Computed values

When Mg₃Pt₁₂Sb [P4/mmm] is calculated with DFT-r2SCAN, the unscreened Drude plasma energy is 4.04 eV, the minimum principal-axis bare plasma energy ħω_p,min is 3.07 eV, the lowest plasmon energy is 19.44 eV, the LSPR quality factor −ε′/ε″ (λ = 633 nm) is 0.18, the opaque-surface solar absorptance α_sol is 36 % and the daylight transmittance of a 10 nm film is 16 %.
When Mg2RhSi2 [P4/mbm] is calculated with DFT-r2SCAN, the unscreened Drude plasma energy is 3.90 eV, the minimum principal-axis bare plasma energy ħω_p,min is 3.38 eV, the lowest plasmon energy is 16.40 eV, the opaque-surface solar absorptance α_sol is 52 %, the daylight transmittance of a 10 nm film is 27 % and the width of the energy range where the principal components of Re ε differ in sign is 0.00 eV.
We ran DFT-r2SCAN on AgGa₆Al [P-1] and found that its unscreened Drude plasma energy is 6.76 eV, its minimum principal-axis bare plasma energy ħω_p,min is 5.73 eV, its lowest plasmon energy is 13.31 eV, its LSPR quality factor −ε′/ε″ (λ = 633 nm) is 0.97, its opaque-surface solar absorptance α_sol is 19 % and its daylight transmittance of a 10 nm film is 11 %.
We ran DFT-r2SCAN on V₄GaAl [P4/mmm] and found that its unscreened Drude plasma energy is 3.12 eV, its minimum principal-axis bare plasma energy ħω_p,min is 1.14 eV, its lowest plasmon energy is 18.62 eV, its opaque-surface solar absorptance α_sol is 45 %, its daylight transmittance of a 10 nm film is 17 % and its width of the energy range where the principal components of Re ε differ in sign is 0.09 eV.
When Ni₅SnB [P4/mmm] is calculated with DFT-r2SCAN, the unscreened Drude plasma energy is 3.63 eV, the lowest plasmon energy is 16.70 eV, the LSPR quality factor −ε′/ε″ (λ = 633 nm) is 0.08, the opaque-surface solar absorptance α_sol is 38 %, the daylight transmittance of a 10 nm film is 19 % and the width of the energy range where the principal components of Re ε differ in sign is 0.00 eV.
We ran DFT-r2SCAN on WMoB₂ [Pmc2₁] and found that its unscreened Drude plasma energy is 6.16 eV, its minimum principal-axis bare plasma energy ħω_p,min is 4.97 eV, its LSPR quality factor −ε′/ε″ (λ = 633 nm) is 0.34, its opaque-surface solar absorptance α_sol is 33 %, its daylight transmittance of a 10 nm film is 21 % and its width of the energy range where the principal components of Re ε differ in sign is 0.00 eV.
We ran DFT-r2SCAN on Sr2ZnIn7 [P-4m2] and found that its unscreened Drude plasma energy is 4.58 eV, its minimum principal-axis bare plasma energy ħω_p,min is 2.47 eV, its lowest plasmon energy is 10.97 eV, its opaque-surface solar absorptance α_sol is 37 %, its daylight transmittance of a 10 nm film is 15 % and its width of the energy range where the principal components of Re ε differ in sign is 0.15 eV.
We ran DFT-r2SCAN on SrAgIn₂ [R3m] and found that its unscreened Drude plasma energy is 4.86 eV, its minimum principal-axis bare plasma energy ħω_p,min is 3.97 eV, its lowest plasmon energy is 9.80 eV, its LSPR quality factor −ε′/ε″ (λ = 633 nm) is 0.41, its opaque-surface solar absorptance α_sol is 41 % and its daylight transmittance of a 10 nm film is 36 %.
We ran DFT-r2SCAN on Y8CP3S3 [R-3m] and found that its unscreened Drude plasma energy is 3.30 eV, its lowest plasmon energy is 16.63 eV, its opaque-surface solar absorptance α_sol is 61 %, its daylight transmittance of a 10 nm film is 65 %, its width of the energy range where the principal components of Re ε differ in sign is 0.00 eV and its average interband ε₂ between 800 and 2500 nm is 10.
We ran DFT-r2SCAN on Sc4CoGa12 [Im-3m] and found that its unscreened Drude plasma energy is 3.79 eV, its lowest plasmon energy is 14.74 eV, its LSPR quality factor −ε′/ε″ (λ = 633 nm) is 0.02, its opaque-surface solar absorptance α_sol is 36 %, its daylight transmittance of a 10 nm film is 18 % and its average interband ε₂ between 800 and 2500 nm is 56.
We ran DFT-r2SCAN on Ir₂AgZn₉ [P4/mmm] and found that its unscreened Drude plasma energy is 5.80 eV, its minimum principal-axis bare plasma energy ħω_p,min is 4.24 eV, its lowest plasmon energy is 14.60 eV, its LSPR quality factor −ε′/ε″ (λ = 633 nm) is 0.77, its opaque-surface solar absorptance α_sol is 30 % and its daylight transmittance of a 10 nm film is 30 %.
When In4BiTe2 [C2/m] is calculated with r²SCAN+rVV10, the unscreened Drude plasma energy is 3.66 eV, the minimum principal-axis bare plasma energy ħω_p,min is 2.23 eV, the lowest plasmon energy is 13.00 eV, the opaque-surface solar absorptance α_sol is 45 %, the daylight transmittance of a 10 nm film is 29 % and the width of the energy range where the principal components of Re ε differ in sign is 0.00 eV.